{"formula": "Ta2N (0001) [P-31m]/TlBiTe2 (0001) [R-3m] interface", "xc": "r2SCAN+rVV10", "remark": "this method failed a lab check: work of separation", "work per unit area to separate the interface into two free surfaces [J/m2]": 2.19}
{"formula": "BaB6", "sg": "Pm-3m", "xc": "r2SCAN0", "formation enthalpy [eV atom⁻¹]": -0.52, "measured": "formation enthalpy = -79.6 kcal/mol (298 K)"}
{"formula": "MgCN2", "sg": "Pnma", "case": "at 6 GPa", "xc": "rMS-RPBEl", "cell volume per atom [A^3/atom]": 10.3}
{"formula": "Sr2Au4ZnGa3", "sg": "P-4m2", "xc": "r2SCAN meta-GGA", "shortest Au–Ga distance [Å]": 2.57, "shortest Au–Zn distance [Å]": 2.62, "shortest Sr–Zn distance [Å]": 3.44}
{"formula": "MgRu6P4", "sg": "P-6m2", "xc": "r2SCAN meta-GGA", "ε′(633 nm)": 3.6, "ε2 at 633 nm": 24}
{"formula": "VTi5C6", "sg": "C2/m", "xc": "PBEsol+DMFT", "highest long-lived on-site d-electron moment in the paramagnetic (PM) phase [μB]": 0.101, "instantaneous d-shell moment (maximum over sites) [μB]": 1.699, "quasiparticle mass renormalisation": 1.087}
{"formula": "Y5Ge3", "sg": "P6_3/mcm", "xc": "r2SCAN meta-GGA", "remark": "without LO-TO splitting", "top zone-centre optical mode [cm-1]": 211}
{"formula": "Hf2TiS6", "sg": "C2/m", "case": "p-type transport", "xc": "HSE06 with spin–orbit coupling", "300 K Seebeck coefficient when doped to 1e+18 carriers per cubic centimeter [μV K⁻¹]": 583, "300 K Seebeck coefficient when doped to 1e+19 carriers per cubic centimeter [μV K⁻¹]": 385, "300 K Seebeck coefficient when doped to 1e+20 carriers per cubic centimeter [μV K⁻¹]": 190, "300 K Seebeck coefficient when doped to 1e+21 carriers per cubic centimeter [μV K⁻¹]": 51}
{"formula": "Zr6Pd5Pt", "sg": "P-1", "xc": "r2SCAN meta-GGA", "shortest Zr–Pd distance [Å]": 2.72, "shortest Zr–Pt distance [Å]": 2.77}
{"formula": "UN", "sg": "Fm-3m", "xc": "r2SCAN+rVV10", "energy required to separate the solid into free neutral atoms [eV atom⁻¹]": 6.95, "measured": "cohesive energy = 1286 kJ/mol, or 6.664 eV per atom (heats of formation)"}
{"formula": "ordered Ba0.5Ca0.5Ag2In", "sg": "R-3m", "xc": "r2SCAN meta-GGA", "Ba 5d PDOS at EF (states/eV/Ba atom)": 0.83, "Ca 3d PDOS at EF (states/eV/Ca atom)": 0.40, "Ag 4d PDOS at EF (states/eV/Ag atom)": 0.070, "In 5s PDOS at EF (states/eV/In atom)": 0.045, "In 5p PDOS at EF (states/eV/In atom)": 1.14}
{"formula": "Ru2Sn", "sg": "Pnma", "xc": "r2SCANh", "theoretical energy gap [eV]": 0.00}
{"formula": "Sc6RuIr5", "sg": "Cmmm", "xc": "r2SCAN meta-GGA", "unscreened intraband plasma energy [eV]": 4.76, "lowest principal unscreened plasma frequency [eV]": 4.65, "first (lowest) plasmon energy [eV]": 11.71, "quasi-static Q_LSPR (−ε1/ε2) at 633 nm": 0.70, "total solar absorptance of an opaque surface [%]": 39, "luminous transmittance of a 10 nm thick film [%]": 39}
{"formula": "Li6Y(BO3)3", "sg": "P2_1/c", "xc": "r2SCAN meta-GGA", "C46 [GPa]": 8.3}
{"formula": "C20H14S2", "sg": "P2_1/c", "xc": "r2SCAN+rVV10", "occupation n_2p per C atom": 3.1, "occupation n_1s per H atom": 0.7, "barycentre of the filled part of the H 1s band referenced to the valence band edge Ev [eV]": -6.63, "occupation n_3p per S atom": 4.0, "barycentre of the filled part of the S 3p band referenced to the valence band edge Ev [eV]": -4.52}
{"formula": "Ta5Cu4Si4", "sg": "I4/m", "xc": "r2SCAN meta-GGA", "bulk modulus K [GPa]": 210}
{"formula": "ordered BiOI0.25Cl0.75", "sg": "P4mm", "xc": "r2SCAN+rVV10", "E_hull [meV atom⁻¹]": 7, "energy of cohesion [eV atom⁻¹]": 3.64, "density ρ [g/cc]": 7.82, "E_form (SOC) [eV atom⁻¹]": -1.238}
{"formula": "WRu3", "sg": "Pmm2", "xc": "r2SCAN meta-GGA", "closest Ru–Ru contact distance [Å]": 2.67, "shortest W–Ru distance [Å]": 2.68}
{"formula": "Ti5GaSb3", "sg": "P6_3/mcm", "xc": "r2SCAN meta-GGA", "electronic density of states at the Fermi level N(EF) [per eV per atom]": 0.53}
{"formula": "La(CN2)F", "sg": "Cmcm", "case": "interstitial F (F_i)", "xc": "HSE06 hybrid DFT", "(0/1-) charge transition level above the VBM [eV]": 0.20, "(0/1-) charge transition level below the CBM [eV]": 3.75}
{"formula": "MgTiO3", "sg": "Cmc2_1", "xc": "WC", "theoretical energy gap [eV]": 2.51, "measured": "MgTiO3 (geikielite, R-3): band gap = 3.7 eV"}
{"formula": "CdGaON", "sg": "Pca2_1", "case": "C at the O position (C_O)", "xc": "r2SCAN with HSE06 band edges", "remark": "further charges may be stable", "number of unpaired electrons (q = +4)": 0.00, "number of unpaired electrons (q = +2)": 0.00, "number of unpaired electrons (q = -1)": 1}
{"formula": "Mg4Ir", "sg": "I4/m", "xc": "r2SCAN meta-GGA", "reflection dip wavelength λ_dip [nm]": 440, "reflectance at the dip [%]": 49}
{"formula": "Ba2BiInO6", "sg": "Pn-3", "xc": "r2SCAN meta-GGA", "electron effective mass mn* (density of states) [m_e]": 0.27, "CB effective density of states at room temperature [cm⁻³]": 3.5e+18, "CB1–CB2 separation [eV]": 3.07, "effective mass (holes) [m_e]": 2.2, "m*_DOS,h [m_e]": 4.9, "Nv at room temperature [cm⁻³]": 2.7e+20}
{"formula": "ordered Ga0.5Al1.5O3", "sg": "R-3", "case": "Ga 2p level, reference: gallium, in space group 64", "xc": "r2SCAN meta-GGA", "core-level binding energy referenced to the VBM [eV]": 1115.27, "binding energy shift ΔEB [eV]": -1.13, "core-level shift excluding final-state screening [eV]": -3.52, "final-state contribution to the CLS [eV]": 2.39}
{"formula": "SrAuScS3", "sg": "P2_1/m", "xc": "r2SCAN meta-GGA", "rms displacement u_rms of Sc along [100] at T = 298 K [Å]": 0.089, "root-mean-square displacement of scandium atoms along b at 298 K [Å]": 0.083, "rms displacement of Sc along c at 298 K [Å]": 0.104, "rms displacement u_rms of S along [100] at T = 298 K [Å]": 0.094, "root-mean-square displacement of sulfur atoms along b at 298 K [Å]": 0.084, "rms displacement of S along c at 298 K [Å]": 0.108}
{"formula": "KAuC2", "sg": "P4/mmm", "xc": "PBEsol+D3(BJ)", "mean clamped-ion dielectric constant": 4.113, "zero-frequency electronic refractive index (directional average)": 2.028, "Δn (ne − no)": 0.894}
{"formula": "ordered AlAs0.5Sb0.5", "sg": "Pmc2_1", "case": "neutral Al vacancy defect (Vac_Al) (site 2 of 2), 64-atom cell, from the pure elements", "xc": "HSE06 hybrid DFT", "remark": "doubtful: it includes the strain energy of another functional's geometry", "energy of formation [eV]": 3.68}
{"formula": "BiAlSeCl4", "sg": "I-4", "xc": "r2SCAN+rVV10", "remark": "without LO-TO splitting", "top zone-centre optical mode [cm-1]": 520}
{"formula": "Sr5CaSe6", "sg": "C2/m", "xc": "HSE06 hybrid DFT", "theoretical lowest direct bandgap [eV]": 3.59, "theoretical Eg (with SOC) [eV]": 2.90, "theoretical minimum vertical band gap in the presence of SOC [eV]": 3.53}
{"formula": "L12 Pt3Ag", "case": "+1.6% uniaxial strain along [001]", "xc": "HSEsol", "softest optical mode frequency at q = 0 (negative if unstable) [cm-1]": 126.1}
{"formula": "Rb2PbO3", "sg": "Cmc21", "xc": "DD-r2SCANH with spin-orbit coupling", "theoretical energy gap [eV]": 4.01}